compound & space group & theory & cell volume V (6 atoms) [Å³] \\
\hline
monoclinic TaIr₅ & P2/m & HSE06 & 86.92 \\